{"compound": "CeOs₄B₄", "space_group": "P4₂/n", "system": "for T = 300 K", "method": "r2SCAN", "phonon thermal conductivity in the a direction inside one 100 nm grain [W m⁻¹ K⁻¹]": 6.1, "lattice contribution to the thermal conductivity along b within one grain of size 100 nm [W m⁻¹ K⁻¹]": 6.1, "lattice thermal conductivity κ_L of an individual 100 nm crystallite along the c axis [W m⁻¹ K⁻¹]": 14}
{"compound": "Ag₂NiPdO₄", "space_group": "P2/m", "system": "for T = 600 K", "method": "r2SCAN+U", "phonon thermal conductivity in the a direction inside one 100 nm grain [W m⁻¹ K⁻¹]": 5.4, "lattice contribution to the thermal conductivity along b within one grain of size 100 nm [W m⁻¹ K⁻¹]": 8.3, "lattice thermal conductivity κ_L of an individual 100 nm crystallite along the c axis [W m⁻¹ K⁻¹]": 6.6}
{"compound": "Ca₂Hf₃O₈", "space_group": "C2/m", "system": "for T = 600 K", "method": "r2SCAN", "phonon thermal conductivity in the a direction inside one 100 nm grain [W m⁻¹ K⁻¹]": 2.0, "lattice contribution to the thermal conductivity along b within one grain of size 100 nm [W m⁻¹ K⁻¹]": 2.8, "lattice thermal conductivity κ_L of an individual 100 nm crystallite along the c axis [W m⁻¹ K⁻¹]": 3.2}
{"compound": "InGaS₃", "space_group": "Cmc2₁", "system": "for T = 600 K", "method": "r2SCAN+rVV10", "phonon thermal conductivity in the a direction inside one 100 nm grain [W m⁻¹ K⁻¹]": 2.7, "lattice contribution to the thermal conductivity along b within one grain of size 100 nm [W m⁻¹ K⁻¹]": 0.45, "lattice thermal conductivity κ_L of an individual 100 nm crystallite along the c axis [W m⁻¹ K⁻¹]": 2.0}
{"compound": "Ca2BiSbO6", "space_group": "R3", "system": "at 300 K", "method": "r2SCAN", "phonon thermal conductivity in the a direction inside one 100 nm grain [W m⁻¹ K⁻¹]": 2.5, "lattice contribution to the thermal conductivity along b within one grain of size 100 nm [W m⁻¹ K⁻¹]": 2.5, "lattice thermal conductivity κ_L of an individual 100 nm crystallite along the c axis [W m⁻¹ K⁻¹]": 2.1}
{"compound": "BaSr₅S₆", "space_group": "C2/m", "system": "for T = 300 K", "method": "r2SCAN+rVV10", "phonon thermal conductivity in the a direction inside one 100 nm grain [W m⁻¹ K⁻¹]": 3.7, "lattice contribution to the thermal conductivity along b within one grain of size 100 nm [W m⁻¹ K⁻¹]": 3.4, "lattice thermal conductivity κ_L of an individual 100 nm crystallite along the c axis [W m⁻¹ K⁻¹]": 3.8}
{"compound": "Sc₄BCl₆", "space_group": "Pbam", "system": "for T = 300 K", "method": "r2SCAN", "remark": "metallic, and in good metals electrons carry most of the heat; the lattice part leaves out scattering by electrons, so may be too high", "phonon thermal conductivity in the a direction inside one 100 nm grain [W m⁻¹ K⁻¹]": 1.3, "lattice contribution to the thermal conductivity along b within one grain of size 100 nm [W m⁻¹ K⁻¹]": 1.4, "lattice thermal conductivity κ_L of an individual 100 nm crystallite along the c axis [W m⁻¹ K⁻¹]": 7.2}
{"compound": "lithium triniobate", "space_group": "C2/c", "system": "for T = 300 K", "method": "r2SCAN", "phonon thermal conductivity in the a direction inside one 100 nm grain [W m⁻¹ K⁻¹]": 2.1, "lattice contribution to the thermal conductivity along b within one grain of size 100 nm [W m⁻¹ K⁻¹]": 1.8, "lattice thermal conductivity κ_L of an individual 100 nm crystallite along the c axis [W m⁻¹ K⁻¹]": 2.6}
{"compound": "CaSn₂O₅", "space_group": "Cmcm", "system": "for T = 600 K", "method": "r2SCAN", "phonon thermal conductivity in the a direction inside one 100 nm grain [W m⁻¹ K⁻¹]": 2.5, "lattice contribution to the thermal conductivity along b within one grain of size 100 nm [W m⁻¹ K⁻¹]": 1.8, "lattice thermal conductivity κ_L of an individual 100 nm crystallite along the c axis [W m⁻¹ K⁻¹]": 2.1}
{"compound": "Ba2Pd(AsO4)2", "space_group": "C2/m", "system": "at 300 K", "method": "r2SCAN", "phonon thermal conductivity in the a direction inside one 100 nm grain [W m⁻¹ K⁻¹]": 1.7, "lattice contribution to the thermal conductivity along b within one grain of size 100 nm [W m⁻¹ K⁻¹]": 2.6, "lattice thermal conductivity κ_L of an individual 100 nm crystallite along the c axis [W m⁻¹ K⁻¹]": 1.8}
{"compound": "Zn₄MnS₅", "space_group": "P3m1", "system": "for T = 600 K", "method": "r2SCAN", "phonon thermal conductivity in the a direction inside one 100 nm grain [W m⁻¹ K⁻¹]": 4.5, "lattice contribution to the thermal conductivity along b within one grain of size 100 nm [W m⁻¹ K⁻¹]": 4.5, "lattice thermal conductivity κ_L of an individual 100 nm crystallite along the c axis [W m⁻¹ K⁻¹]": 3.1}
{"compound": "Zn₂SiO₅", "space_group": "Imm2", "system": "for T = 300 K", "method": "r2SCAN", "phonon thermal conductivity in the a direction inside one 100 nm grain [W m⁻¹ K⁻¹]": 2.3, "lattice contribution to the thermal conductivity along b within one grain of size 100 nm [W m⁻¹ K⁻¹]": 2.7, "lattice thermal conductivity κ_L of an individual 100 nm crystallite along the c axis [W m⁻¹ K⁻¹]": 2.5}
{"compound": "Ba₃TaAs₃O", "space_group": "Pnma", "system": "for T = 600 K", "method": "r2SCAN+rVV10", "phonon thermal conductivity in the a direction inside one 100 nm grain [W m⁻¹ K⁻¹]": 1.1, "lattice contribution to the thermal conductivity along b within one grain of size 100 nm [W m⁻¹ K⁻¹]": 0.98, "lattice thermal conductivity κ_L of an individual 100 nm crystallite along the c axis [W m⁻¹ K⁻¹]": 0.55}
{"compound": "BaB₂C₂", "space_group": "I4/mcm", "system": "for T = 300 K", "method": "r2SCAN", "phonon thermal conductivity in the a direction inside one 100 nm grain [W m⁻¹ K⁻¹]": 28, "lattice contribution to the thermal conductivity along b within one grain of size 100 nm [W m⁻¹ K⁻¹]": 28, "lattice thermal conductivity κ_L of an individual 100 nm crystallite along the c axis [W m⁻¹ K⁻¹]": 7.4}
{"compound": "CuAuIn₂Te₄", "space_group": "I4̄", "system": "for T = 300 K", "method": "r2SCAN+rVV10", "phonon thermal conductivity in the a direction inside one 100 nm grain [W m⁻¹ K⁻¹]": 0.73, "lattice contribution to the thermal conductivity along b within one grain of size 100 nm [W m⁻¹ K⁻¹]": 0.73, "lattice thermal conductivity κ_L of an individual 100 nm crystallite along the c axis [W m⁻¹ K⁻¹]": 0.53}
{"compound": "Sr₃AlP₃", "space_group": "Pnma", "system": "for T = 300 K", "method": "r2SCAN+rVV10", "phonon thermal conductivity in the a direction inside one 100 nm grain [W m⁻¹ K⁻¹]": 1.1, "lattice contribution to the thermal conductivity along b within one grain of size 100 nm [W m⁻¹ K⁻¹]": 3.2, "lattice thermal conductivity κ_L of an individual 100 nm crystallite along the c axis [W m⁻¹ K⁻¹]": 1.3}
{"compound": "neodymium oxyhydride", "space_group": "P4/nmm", "system": "for T = 300 K", "method": "r2SCAN", "phonon thermal conductivity in the a direction inside one 100 nm grain [W m⁻¹ K⁻¹]": 7.1, "lattice contribution to the thermal conductivity along b within one grain of size 100 nm [W m⁻¹ K⁻¹]": 7.1, "lattice thermal conductivity κ_L of an individual 100 nm crystallite along the c axis [W m⁻¹ K⁻¹]": 5.8}
{"compound": "LiCaN", "space_group": "Pnma", "system": "for T = 300 K", "method": "r2SCAN", "phonon thermal conductivity in the a direction inside one 100 nm grain [W m⁻¹ K⁻¹]": 5.7, "lattice contribution to the thermal conductivity along b within one grain of size 100 nm [W m⁻¹ K⁻¹]": 9.2, "lattice thermal conductivity κ_L of an individual 100 nm crystallite along the c axis [W m⁻¹ K⁻¹]": 4.9}
{"compound": "GdP₅", "space_group": "P2₁/m", "system": "for T = 300 K", "method": "r2SCAN", "phonon thermal conductivity in the a direction inside one 100 nm grain [W m⁻¹ K⁻¹]": 2.9, "lattice contribution to the thermal conductivity along b within one grain of size 100 nm [W m⁻¹ K⁻¹]": 4.9, "lattice thermal conductivity κ_L of an individual 100 nm crystallite along the c axis [W m⁻¹ K⁻¹]": 3.8}
{"compound": "Mg₄MnO₅", "space_group": "C2/m", "system": "for T = 300 K", "method": "r2SCAN+U", "phonon thermal conductivity in the a direction inside one 100 nm grain [W m⁻¹ K⁻¹]": 9.5, "lattice contribution to the thermal conductivity along b within one grain of size 100 nm [W m⁻¹ K⁻¹]": 13, "lattice thermal conductivity κ_L of an individual 100 nm crystallite along the c axis [W m⁻¹ K⁻¹]": 8.1}
{"compound": "Hg2As3Br", "space_group": "C2/c", "system": "at 300 K", "method": "r2SCAN+rVV10", "phonon thermal conductivity in the a direction inside one 100 nm grain [W m⁻¹ K⁻¹]": 1.0, "lattice contribution to the thermal conductivity along b within one grain of size 100 nm [W m⁻¹ K⁻¹]": 0.80, "lattice thermal conductivity κ_L of an individual 100 nm crystallite along the c axis [W m⁻¹ K⁻¹]": 0.67}
{"compound": "angelellite (Fe4O3(AsO4)2)", "space_group": "P-1", "system": "at 300 K", "method": "r2SCAN+U", "phonon thermal conductivity in the a direction inside one 100 nm grain [W m⁻¹ K⁻¹]": 4.3, "lattice contribution to the thermal conductivity along b within one grain of size 100 nm [W m⁻¹ K⁻¹]": 4.8, "lattice thermal conductivity κ_L of an individual 100 nm crystallite along the c axis [W m⁻¹ K⁻¹]": 3.5}
{"compound": "AgScCr₂O₈", "space_group": "I4̄m2", "system": "for T = 300 K", "method": "r2SCAN", "phonon thermal conductivity in the a direction inside one 100 nm grain [W m⁻¹ K⁻¹]": 1.6, "lattice contribution to the thermal conductivity along b within one grain of size 100 nm [W m⁻¹ K⁻¹]": 1.6, "lattice thermal conductivity κ_L of an individual 100 nm crystallite along the c axis [W m⁻¹ K⁻¹]": 1.5}
{"compound": "SrZrSi₂O₇", "space_group": "C2", "system": "for T = 300 K", "method": "r2SCAN", "phonon thermal conductivity in the a direction inside one 100 nm grain [W m⁻¹ K⁻¹]": 3.2, "lattice contribution to the thermal conductivity along b within one grain of size 100 nm [W m⁻¹ K⁻¹]": 2.0, "lattice thermal conductivity κ_L of an individual 100 nm crystallite along the c axis [W m⁻¹ K⁻¹]": 3.5}
{"compound": "GaSb₃(PO₄)₆", "space_group": "R3", "system": "for T = 600 K", "method": "r2SCAN", "phonon thermal conductivity in the a direction inside one 100 nm grain [W m⁻¹ K⁻¹]": 1.3, "lattice contribution to the thermal conductivity along b within one grain of size 100 nm [W m⁻¹ K⁻¹]": 1.3, "lattice thermal conductivity κ_L of an individual 100 nm crystallite along the c axis [W m⁻¹ K⁻¹]": 1.3}
{"compound": "Li₃GdSb₂", "space_group": "P3̄m1", "system": "for T = 600 K", "method": "r2SCAN", "phonon thermal conductivity in the a direction inside one 100 nm grain [W m⁻¹ K⁻¹]": 1.9, "lattice contribution to the thermal conductivity along b within one grain of size 100 nm [W m⁻¹ K⁻¹]": 1.9, "lattice thermal conductivity κ_L of an individual 100 nm crystallite along the c axis [W m⁻¹ K⁻¹]": 1.4}
{"compound": "BaSc2(P2O7)2", "space_group": "P-1", "system": "at 300 K", "method": "r2SCAN", "phonon thermal conductivity in the a direction inside one 100 nm grain [W m⁻¹ K⁻¹]": 2.2, "lattice contribution to the thermal conductivity along b within one grain of size 100 nm [W m⁻¹ K⁻¹]": 1.9, "lattice thermal conductivity κ_L of an individual 100 nm crystallite along the c axis [W m⁻¹ K⁻¹]": 1.8}
{"compound": "Mg2PSe", "space_group": "R3m", "system": "at 300 K", "method": "r2SCAN", "phonon thermal conductivity in the a direction inside one 100 nm grain [W m⁻¹ K⁻¹]": 2.4, "lattice contribution to the thermal conductivity along b within one grain of size 100 nm [W m⁻¹ K⁻¹]": 2.4, "lattice thermal conductivity κ_L of an individual 100 nm crystallite along the c axis [W m⁻¹ K⁻¹]": 1.4}
{"compound": "MnScAlS₄", "space_group": "Imma", "system": "for T = 600 K", "method": "r2SCAN", "phonon thermal conductivity in the a direction inside one 100 nm grain [W m⁻¹ K⁻¹]": 1.9, "lattice contribution to the thermal conductivity along b within one grain of size 100 nm [W m⁻¹ K⁻¹]": 2.3, "lattice thermal conductivity κ_L of an individual 100 nm crystallite along the c axis [W m⁻¹ K⁻¹]": 1.9}
{"compound": "CuGaTeSe", "space_group": "I2₁2₁2₁", "system": "for T = 600 K", "method": "r2SCAN+rVV10", "phonon thermal conductivity in the a direction inside one 100 nm grain [W m⁻¹ K⁻¹]": 2.0, "lattice contribution to the thermal conductivity along b within one grain of size 100 nm [W m⁻¹ K⁻¹]": 2.1, "lattice thermal conductivity κ_L of an individual 100 nm crystallite along the c axis [W m⁻¹ K⁻¹]": 1.9}
{"compound": "SrLaZnRuO₆", "space_group": "Pc", "system": "for T = 300 K", "method": "r2SCAN", "phonon thermal conductivity in the a direction inside one 100 nm grain [W m⁻¹ K⁻¹]": 2.3, "lattice contribution to the thermal conductivity along b within one grain of size 100 nm [W m⁻¹ K⁻¹]": 2.0, "lattice thermal conductivity κ_L of an individual 100 nm crystallite along the c axis [W m⁻¹ K⁻¹]": 2.4}
{"compound": "Mn₃SiS₂F₆", "space_group": "C2", "system": "for T = 300 K", "method": "r2SCAN+U", "phonon thermal conductivity in the a direction inside one 100 nm grain [W m⁻¹ K⁻¹]": 0.97, "lattice contribution to the thermal conductivity along b within one grain of size 100 nm [W m⁻¹ K⁻¹]": 0.92, "lattice thermal conductivity κ_L of an individual 100 nm crystallite along the c axis [W m⁻¹ K⁻¹]": 1.6}